Simulation summary

With LDA, we obtain for FeB-type HfSi (Pnma) a volume of the conventional unit cell (8 atoms) of 131.0 Å³ and a volume per atom of 16.38 Å³.

Calculations on PbMnZrO5 (R-3) with r²SCAN+U+rVV10 yield a cell volume V (hexagonal axes) of 1173 Å³, a number of formula units Z of 12 and a volume per atom of 12.22 Å³.

With BEEF-vdW, we obtain for CdTlSbS (R3m) a volume of the unit cell (hexagonal axes, Z = 3) of 403.5 Å³.

With MACE-MPA-0+D3(BJ) (machine-learned potential), we obtain for KLiAgVO4 (I-4) a conventional cell volume (Z = 2) of 221.1 Å³.

Calculations on KAlSb4 (Pnma) with r²SCAN+rVV10 yield a cell volume V (24 atoms) of 787.7 Å³.

Calculations on Pr2MgNiO6 (P21/m) with r2SCAN yield a cell volume V of 227.6 Å³, a number of atoms in the cell of 20 and a volume per atom of 11.38 Å³.

Calculations on Hf3GeC (Cmcm) with PBEsol yield a volume of the conventional unit cell (20 atoms) of 327.2 Å³.

Calculations on Ca2AgO3 (C2/m) with SevenNet-l3i5 (machine-learned potential) yield a cell volume V (12 atoms) of 168.6 Å³.

Calculations on FeB-type TiSi with PBEsol yield a unit cell volume of 116.0 Å³ and a number of formula units Z of 4.

Calculations on PtFe (P4/mmm) with EAM (force field) (remark: doubtful: it relaxed to a cell whose proportions differ from the given one's by over 8%) yield a cell volume V (6 atoms) of 76.12 Å³.

With PBE, we obtain for Sr2NBr (R-3m) a conventional cell volume (hexagonal axes, Z = 3) of 299.9 Å³.

With PBEsol, we obtain for Li2SiF6 (P-31m) a unit cell volume of 82.53 Å³ and a number of atoms in the cell of 9.

Calculations on BaZnOS (Cmcm) with r2SCAN yield a unit cell volume (Z = 4) of 315.8 Å³.

With LDA, we obtain for Sb2WO6 (Aea2) a cell volume of 470.5 Å³ and a number of formula units Z of 4.

Calculations on Cs4Mg2SnSi (Amm2) with r2SCAN yield a unit cell volume of 724.5 Å³, a number of atoms in the cell of 16 and a volume per atom of 45.28 Å³.

With PBEsol, we obtain for BaLaAu2Zn2 (P-3m1) a unit cell volume (Z = 1) of 147.7 Å³.

Calculations on IrRu5 (P-6m2) with PBE yield a unit cell volume (6 atoms) of 83.16 Å³.

With r2SCAN, we obtain for MnN (F-43m) a unit cell volume of 87.76 Å³ and a number of atoms in the cell of 8.

Calculations on Bi2Mn(TeO6)(SeO4)2 (P-31c) with r²SCAN+rVV10 yield a unit cell volume (40 atoms) of 562.0 Å³ and a volume per atom of 14.05 Å³.

With r2SCAN, we obtain for Rh5Si3 (Pbam) a volume of the unit cell of 212.0 Å³, a number of formula units Z of 2 and a volume per atom of 13.25 Å³.

With rev-vdW-DF2, we obtain for rock-salt NaCl (Fm-3m) a conventional cell volume of 178.8 Å³, a number of formula units Z of 4 and a volume per atom of 22.35 Å³.

Calculations on CdMoTe2 (Cm) with r²SCAN+rVV10 yield a cell volume V (144 atoms) of 4452 Å³.

With r²SCAN+U, we obtain for LiNi4O4F (P4/nmm) a unit cell volume of 180.0 Å³ and a number of atoms in the cell of 20.

With r²SCANh, we obtain for MoCl3 (P6_3/mcm) a cell volume V of 216.2 Å³, a number of formula units Z of 2 and a volume per atom of 27.03 Å³.

With r2SCAN, we obtain for GdMg5Ag4 (C2/m) a unit cell volume of 806.8 Å³, a number of atoms in the cell of 40 and a volume per atom of 20.17 Å³.

Calculations on zinc blende SiGe (F-43m) with MS2 yield a unit cell volume of 171.2 Å³ and a number of atoms in the cell of 8.

With PBE, we obtain for HfSi4C5 (R3m) a unit cell volume (hexagonal axes) of 346.2 Å³ and a number of formula units Z of 3.

With vdW-DF3-opt2, we obtain for Ni3Bi (Fmmm) a volume of the unit cell of 219.8 Å³, a number of formula units Z of 4 and a volume per atom of 13.74 Å³.

Calculations on KBiZr2O6 (R3) with PBEsol yield a unit-cell volume (hexagonal axes, 30 atoms) of 423.4 Å³ and a volume per atom of 14.11 Å³.

With PBEsol, we obtain for brookite TiO2 a volume of the conventional unit cell of 255.7 Å³, a number of atoms in the cell of 24 and a volume per atom of 10.65 Å³.

Calculations on Nb4CN3 (Pm-3m) with PBEsol yield a unit cell volume of 84.91 Å³ and a number of formula units Z of 1.

With PBEsol, we obtain for Ge6TeSe2S3 (P1) a unit cell volume (Z = 1) of 258.3 Å³.